Calculated properties

r2SCAN+DMFT at 600 K, paramagnetic gives LaMoO3 (Pnma) (double counting: following, kelvin: 600) a DMFT gap in the paramagnetic phase of 1.4 eV, a maximum persistent local magnetic moment along one axis in the paramagnetic state (DMFT) of 2.66 μ_B and a largest DMFT instantaneous local moment m_inst along the spin quantisation axis of 2.85 μ_B.
PBEsol+DMFT at 600 K with a fixed double counting, paramagnetic predicts that Ti2MoFe6 (R-3m) (double counting: fixed, bands: pbesol, kelvin: 600) has a DMFT gap in the paramagnetic phase of 0.0 eV, an effective mass enhancement from dynamical mean-field theory of 1.62, a DMFT Sommerfeld coefficient Cel/T per formula unit of 54.0 mJ/(mol K²), a maximum persistent local magnetic moment along one axis in the paramagnetic state (DMFT) of 0.60 μ_B and a largest DMFT instantaneous local moment m_inst along the spin quantisation axis of 1.89 μ_B.
r2SCAN+DMFT at 600 K with a fixed double counting, paramagnetic predicts that TiCuSi (Pnma) has a DMFT gap in the paramagnetic phase of 0.0 eV, an effective mass enhancement from dynamical mean-field theory of 1.16, a DMFT Sommerfeld coefficient Cel/T per formula unit of 4.4 mJ/(mol K²), a largest DMFT instantaneous local moment m_inst along the spin quantisation axis of 1.62 μ_B and a maximum persistent local magnetic moment along one axis in the paramagnetic state (DMFT) of 0.16 μ_B.
r2SCAN+DMFT at 600 K with a fixed double counting, paramagnetic predicts that ScMnPt6 (P4/mmm) has a DMFT gap in the paramagnetic phase of 0.0 eV, a largest DMFT instantaneous local moment m_inst along the spin quantisation axis of 4.07 μ_B and a maximum persistent local magnetic moment along one axis in the paramagnetic state (DMFT) of 3.97 μ_B.
r2SCAN+DMFT at 600 K with a fixed double counting, paramagnetic predicts that ZrFe2Si2 (I4/mmm) (double counting: fixed, bands: r2scan, kelvin: 600) has a DMFT gap in the paramagnetic phase of 0.0 eV, a maximum persistent local magnetic moment along one axis in the paramagnetic state (DMFT) of 1.14 μ_B and a largest DMFT instantaneous local moment m_inst along the spin quantisation axis of 1.98 μ_B.
r2SCAN+DMFT at 600 K with a fixed double counting, paramagnetic predicts that Ti4VO5 (C2/m) (double counting: fixed, bands: r2scan, kelvin: 600) has a DMFT gap in the paramagnetic phase of 0.0 eV, a maximum persistent local magnetic moment along one axis in the paramagnetic state (DMFT) of 0.92 μ_B and a largest DMFT instantaneous local moment m_inst along the spin quantisation axis of 1.90 μ_B.
r2SCAN+DMFT at 600 K with a fixed double counting, paramagnetic predicts that YFeC (P42/mmc) (double counting: fixed, bands: r2scan, kelvin: 600) has a DMFT gap in the paramagnetic phase of 0.0 eV, a maximum persistent local magnetic moment along one axis in the paramagnetic state (DMFT) of 0.89 μ_B and a largest DMFT instantaneous local moment m_inst along the spin quantisation axis of 1.87 μ_B.
PBEsol+DMFT at 600 K with a fixed double counting, paramagnetic gives LaPd5 (P6/mmm) (double counting: fixed, bands: pbesol, kelvin: 600) a DMFT gap in the paramagnetic phase of 0.0 eV, an effective mass enhancement from dynamical mean-field theory of 1.10, a DMFT Sommerfeld coefficient Cel/T per formula unit of 15.3 mJ/(mol K²), a maximum persistent local magnetic moment along one axis in the paramagnetic state (DMFT) of 0.10 μ_B and a largest DMFT instantaneous local moment m_inst along the spin quantisation axis of 0.71 μ_B.